Computed values

Task: estimate the DD-r2SCANH with spin-orbit coupling result for Sc₂MoO₆ [No. 136].
Answer: calculated band gap 3.46 eV